Calculated properties

[r2SCAN+rVV10] Ti₂AsPo₂ (R3̄m): total magnetic moment = 0.00 μB/formula unit